First-principles data

formula & space group & functional & remark & result \\
\hline
O₂PuTeY & I4mm, #107 & r2SCAN meta-GGA & - & unit cell volume (Z = 2) 198.6 Å³; volume per atom 19.86 Å³ \\
MgNbNi₂Sn₂ & R3m, #160 & r2SCAN meta-GGA & - & cell volume (hexagonal axes, Z = 3) 326.3 Å³ \\
FeNbTa & Imma, #74 & DFT (PBEsol) & - & volume of the conventional unit cell (Z = 4) 182.8 Å³; volume per atom 15.23 Å³ \\
NiAl2S4 & C2/m & MACE-MPA-0 (machine-learned potential) & - & cell volume 234.1 Å³; number of atoms in the cell 14 \\
Al₂MnTe₄ & P4̄2m, #111 & r²SCAN+rVV10 & - & unit-cell volume 219.0 Å³; number of formula units Z 1 \\
AuBa₂ & I4/mmm, #139 & r2SCAN meta-GGA & - & cell volume 251.5 Å³; number of formula units Z 2 \\
ZrGeSb & P4/nmm & r²SCAN+rVV10 & - & unit cell volume (Z = 2) 126.0 Å³ \\
Co₃Mn & Pm3̄m, #221 & DFT (PBE) & doubtful & conventional cell volume 43.63 Å³; number of atoms in the cell 4 \\
Co₃Ni₄ & I4/mmm, #139 & r2SCAN meta-GGA & - & unit cell volume 148.3 Å³; number of formula units Z 2 \\
CNTa₂Ti₂ & Imm2, #44 & r²SCAN+SOC & - & cell volume V 160.5 Å³; number of formula units Z 2; volume per atom 13.38 Å³ \\
Hf2CuN & Cmcm & r2SCAN meta-GGA & - & unit cell volume (16 atoms) 229.9 Å³; volume per atom 14.37 Å³ \\
stannite CFTS & - & SevenNet-0 (machine-learned potential) & - & cell volume 319.9 Å³; number of atoms in the cell 16 \\
CdNi₃O₄ & Pm3̄n, #223 & DFT (PBEsol) & - & unit-cell volume (16 atoms) 157.4 Å³; volume per atom 9.840 Å³ \\
IrMnPtTi & Pmmm, #47 & DFT (PBEsol) & - & unit cell volume 55.37 Å³; number of formula units Z 1 \\
La5RuIn & P4/mmm & r2SCAN meta-GGA & - & unit-cell volume 215.3 Å³; number of atoms in the cell 7 \\
BaNi₃Zn₂ & P6/mmm, #191 & HSE06 hybrid DFT & - & conventional cell volume (Z = 1) 98.66 Å³; volume per atom 16.44 Å³ \\
phosphonitrilic chloride & Pnma, #62 & r²SCAN+D4 & - & unit-cell volume 371.7 Å³; number of atoms in the cell 16 \\
Ir3Co2 & I4/mmm & PET-OMat-S (machine-learned potential) & - & volume of the conventional unit cell 130.5 Å³; number of formula units Z 2 \\
ZnSe & Fm-3m & DFT (PBEsol) & - & cell volume 146.3 Å³; number of atoms in the cell 8 \\
niobium phosphide & F4̄3m, #216 & DFT (PBE) & - & unit-cell volume 173.7 Å³; number of atoms in the cell 8; volume per atom 21.71 Å³ \\
CrN₃Ti₂ & C2/m, #12 & DFT (PBEsol) & - & conventional cell volume 214.7 Å³; number of formula units Z 4 \\
LaAgW2O8 & I-4 & PET-OMAD-S (machine-learned potential) & - & conventional cell volume 335.8 Å³; number of formula units Z 2; volume per atom 13.99 Å³ \\
GeNa₂Se₄Zr & P2/m, #10 & r2SCAN meta-GGA & - & volume of the conventional unit cell 188.6 Å³; number of atoms in the cell 8 \\
barium hexafluorozirconate & R3̄, #148 & r2SCAN meta-GGA & - & unit cell volume (hexagonal axes) 356.9 Å³; number of formula units Z 3 \\
B₃P₂Sb & Imm2, #44 & DFT-LDA & - & volume of the conventional unit cell 159.9 Å³; number of atoms in the cell 12 \\
RhPt3Sb8 & R-3 & SOGGA & - & cell volume V (hexagonal axes) 789.9 Å³; number of formula units Z 3 \\
O₈Sr₆Zr & Fm3̄m, #225 & SevenNet-l3i5 (machine-learned potential) & - & volume of the unit cell 1071 Å³; number of formula units Z 4 \\
VCu3 & Pmmn & MACE-MPA-0 (machine-learned potential) & - & unit-cell volume 100.8 Å³; number of atoms in the cell 8 \\
KOH·2H₂O & Amm2, #38 & r²SCAN+rVV10 & - & conventional cell volume 194.2 Å³; number of atoms in the cell 18 \\
Mn₂Ta Laves phase & - & DFT-LDA & doubtful & volume of the conventional unit cell 148.6 Å³; number of atoms in the cell 12; volume per atom 12.39 Å³ \\
O₆PbRu₂ & P3̄1m, #162 & SOGGA & - & unit cell volume 117.7 Å³; number of formula units Z 1 \\
NbO₇Sr₂Ta & Cm, #8 & DFT (PBEsol) & - & unit-cell volume (22 atoms) 386.7 Å³ \\